Formula & Space group & System & Theory & Remark & Result & measured \\
\hline
Hf$_{3}$ZrS$_{5}$Te$_{3}$ & Pm, no. 6 & Bi replacing Te (next to 2 Hf and 1 Zr), 1 in 6 & r2SCAN+D3(BJ) & - & substitution energy 1.51 eV & - \\
La$_{3}$YSc$_{4}$O$_{12}$ (lanthanum yttrium scandium oxide) & Pm, no. 6 & - & DFT-r2SCAN & - & refractive indices for light polarised (along b) 2.111; refractive indices for light polarised (at θ = 19° from z and φ = 180° from x) 2.139; refractive indices for light polarised (at θ = 71° from z and φ = 0° from x) 2.156 & - \\
Ta$_{2}$Os intermetallic & P-3m1, no. 164 & - & SCAN & doubtful: it includes the strain energy of another functional's geometry & energy of formation -0.41 eV per atom & - \\
La2NSeF & C2/m & - & DFT-r2SCAN & - & vibrational free energy (50 K) 38 meV/atom; vibrational free energy (100 K) 34 meV/atom; vibrational free energy (200 K) 17 meV/atom; vibrational free energy (298 K) -11 meV/atom; vibrational free energy (600 K) -138 meV/atom; vibrational free energy (1000 K) -364 meV/atom & - \\
TaAl$_{2}$ intermetallic & Pnma, no. 62 & Mn replacing Ta, 1 in 8 & DFT-r2SCAN & - & density of states within about 0.4 eV of the Fermi level 0.351 states/eV per atom; spin polarisation near the Fermi level -4.14 %; net spin moment of the cell 3.381 μB; largest spin moment on one atom 3.383 μB & - \\
Ca$_{7}$H$_{12}$Br$_{2}$ & P-6, no. 174 & - & DFT-r2SCAN & - & hole mass (in the ab plane) 11 m_e; hole mass (along c) 1.6 m_e & - \\
cesium tetraperoxotantalate & I-42m, no. 121 & - & r2SCAN+rVV10 & - & density 5.31 g/cm³; energy above competing phases 93 meV/atom; cohesive energy 4.42 eV/atom & - \\
Mg$_{2}$AgSn intermetallic & P2$_{1}$/m, no. 11 & - & DFT-r2SCAN & - & states at Fermi level with spin-orbit coupling 0.26 per eV per atom & - \\
CsH$_{3}$P$_{2}$O$_{7}$·H$_{2}$O & P-1, no. 2 & - & DFT-r2SCAN & - & elastic constant (C44) 12.0 GPa; elastic constant (C55) 6.5 GPa; elastic constant (C66) 7.8 GPa; elastic constant (C14) -2.1 GPa; elastic constant (C15) -2.4 GPa; elastic constant (C16) 3.7 GPa & - \\
gallium(II) sulfide & R-3m, no. 166 & +1.5% shear strain between [11-20] and [0001] & HSE06+D3 & - & lowest optical phonon at the zone centre (negative if imaginary) 74.87 cm⁻¹ & - \\
VTaCN & P-6m2 & - & DFT-HSE06 & - & density of states within about 0.2 eV of the Fermi level 0.421 states/eV per atom; mean Fermi velocity 5.733 10⁵ m/s & - \\
ScNiP & P21/m & - & DFT-r2SCAN & - & interband ε2 (3 eV) 16; interband ε2 (5 eV) 9.7 & - \\
CaLaAuZn intermetallic & F-43m, no. 216 & (110) facet, 5.2 Å film & HISS+SOC & - & calculated band gap 0.00 eV & - \\
AgAsSe$_{2}$ & R-3m, no. 166 & - & revTPSS & - & energy of formation -0.04 eV per atom & AgAsSe2 (phase not stated): formation enthalpy = -54.4 kJ/mol (298 K, EMF) \\
Ca8AuIn2 & C2/m & - & DFT-r2SCAN & - & elastic constant (C44) 23.7 GPa; elastic constant (C55) 12.1 GPa; elastic constant (C66) 21.7 GPa; elastic constant (C15) -5.2 GPa; elastic constant (C25) 1.3 GPa; elastic constant (C35) -1.1 GPa & - \\
CsCuF$_{4}$ (cesium copper fluoride) & P4/mmm, no. 123 & - & DFT-PBEsol & - & energy of formation -1.94 eV per atom & - \\